Calculated properties

With r2SCAN, we obtain for Ga₃Pt₄Sr₂Y (P-4m2, #115) an energy width ΔE of the hyperbolic window of 0.00 eV and a ⟨ε_2^inter⟩ (800–2500 nm) of 34.

Calculations on BaSe₆Ta₃ (P6₃/mcm, #193) with r2SCAN+rVV10 yield an energy width ΔE of the hyperbolic window of 0.16 eV and a ⟨ε_2^inter⟩ (800–2500 nm) of 0.02.

Calculations on AuSn2 (Pnnm) with r2SCAN yield an energy width ΔE of the hyperbolic window of 0.00 eV and a ⟨ε_2^inter⟩ (800–2500 nm) of 31.

With r2SCAN+rVV10, we obtain for Ba2InBi4 (I4/mmm) an energy width ΔE of the hyperbolic window of 0.20 eV and a ⟨ε_2^inter⟩ (800–2500 nm) of 27.